Simulation summary

According to r2SCAN, the copper chromium tin sulfide CuCrSnS4 (Imma) has an rms atomic displacement of copper per Cartesian direction at 298 K of 0.105 Å, an rms atomic displacement of chromium per Cartesian direction at 298 K of 0.074 Å, an rms atomic displacement of tin per Cartesian direction at 298 K of 0.082 Å and an rms atomic displacement of sulfur per Cartesian direction at 298 K of 0.079 Å.
At the r2SCAN level, ThPtSn intermetallic (F-43m) shows an rms atomic displacement of thorium per Cartesian direction at 298 K of 0.071 Å, an rms atomic displacement of platinum per Cartesian direction at 298 K of 0.089 Å and an rms atomic displacement of tin per Cartesian direction at 298 K of 0.078 Å.
At the r²SCAN+rVV10 level, tetraindium triselenide (Pnnm) shows an rms atomic displacement of indium per Cartesian direction at 298 K of 0.143 Å and an rms atomic displacement of selenium per Cartesian direction at 298 K of 0.123 Å.
At the r²SCAN+U level, the palladium chromium oxide PdCrO2 (R-3m) shows an rms atomic displacement of palladium per Cartesian direction at 298 K of 0.070 Å, an rms atomic displacement of chromium per Cartesian direction at 298 K of 0.057 Å and an rms atomic displacement of oxygen per Cartesian direction at 298 K of 0.066 Å.
At the r²SCAN+rVV10 level, GeS2Se2Sr2 (P2_1/m) shows an rms atomic displacement of strontium per Cartesian direction at 298 K of 0.124 Å, an rms atomic displacement of germanium per Cartesian direction at 298 K of 0.099 Å, an rms atomic displacement of selenium per Cartesian direction at 298 K of 0.143 Å and an rms atomic displacement of sulfur per Cartesian direction at 298 K of 0.111 Å.
At the r²SCAN+rVV10 level, the copper gallium aluminum telluride Cu2GaAlTe4 (I-4) shows an rms atomic displacement of copper per Cartesian direction at 298 K of 0.125 Å, an rms atomic displacement of gallium per Cartesian direction at 298 K of 0.107 Å, an rms atomic displacement of aluminum per Cartesian direction at 298 K of 0.106 Å and an rms atomic displacement of tellurium per Cartesian direction at 298 K of 0.100 Å.
At the r2SCAN level, CaAl2Si2 (P-3m1) shows an rms atomic displacement of calcium per Cartesian direction at 298 K of 0.095 Å, an rms atomic displacement of aluminum per Cartesian direction at 298 K of 0.088 Å and an rms atomic displacement of silicon per Cartesian direction at 298 K of 0.083 Å.
At the r2SCAN level, YAM (yttrium aluminum monoclinic) shows an rms atomic displacement of yttrium per Cartesian direction at 298 K of 0.069 Å, an rms atomic displacement of aluminum per Cartesian direction at 298 K of 0.064 Å and an rms atomic displacement of oxygen per Cartesian direction at 298 K of 0.086 Å.
According to r2SCAN, CaGeO6Se (P-31c) has an rms atomic displacement of calcium per Cartesian direction at 298 K of 0.080 Å, an rms atomic displacement of germanium per Cartesian direction at 298 K of 0.063 Å, an rms atomic displacement of selenium per Cartesian direction at 298 K of 0.059 Å and an rms atomic displacement of oxygen per Cartesian direction at 298 K of 0.076 Å.
According to r2SCAN, NiTi2S4 (C2/m) has an rms atomic displacement of nickel per Cartesian direction at 298 K of 0.094 Å, an rms atomic displacement of titanium per Cartesian direction at 298 K of 0.082 Å and an rms atomic displacement of sulfur per Cartesian direction at 298 K of 0.074 Å.
At the r²SCAN+U level, the iron gold fluoride FeAuF6 (R-3) shows an rms atomic displacement of iron per Cartesian direction at 298 K of 0.082 Å, an rms atomic displacement of gold per Cartesian direction at 298 K of 0.079 Å and an rms atomic displacement of fluorine per Cartesian direction at 298 K of 0.119 Å.
At the r2SCAN level, beta-GaO(OH) (Pmn21) shows an rms atomic displacement of gallium per Cartesian direction at 298 K of 0.061 Å, an rms atomic displacement of oxygen per Cartesian direction at 298 K of 0.067 Å and an rms atomic displacement of hydrogen per Cartesian direction at 298 K of 0.121 Å.
At the r2SCAN level, aluminum nitride shows an rms atomic displacement of aluminum per Cartesian direction at 298 K of 0.055 Å and an rms atomic displacement of nitrogen per Cartesian direction at 298 K of 0.058 Å.
At the r²SCAN+U level, F2HMn2O3P (Pnma) shows an rms atomic displacement of manganese per Cartesian direction at 298 K of 0.090 Å, an rms atomic displacement of hydrogen per Cartesian direction at 298 K of 0.159 Å, an rms atomic displacement of phosphorus per Cartesian direction at 298 K of 0.083 Å, an rms atomic displacement of oxygen per Cartesian direction at 298 K of 0.104 Å and an rms atomic displacement of fluorine per Cartesian direction at 298 K of 0.113 Å.
According to r²SCAN+rVV10, Rb2AgHg2Cl8 (C2/m) has an rms atomic displacement of rubidium per Cartesian direction at 298 K of 0.162 Å, an rms atomic displacement of silver per Cartesian direction at 298 K of 0.142 Å, an rms atomic displacement of mercury per Cartesian direction at 298 K of 0.182 Å and an rms atomic displacement of chlorine per Cartesian direction at 298 K of 0.175 Å.
At the r²SCAN+U level, the magnesium titanium oxide MgTi2O4 (I4_1/a) shows an rms atomic displacement of magnesium per Cartesian direction at 298 K of 0.072 Å, an rms atomic displacement of titanium per Cartesian direction at 298 K of 0.065 Å and an rms atomic displacement of oxygen per Cartesian direction at 298 K of 0.072 Å.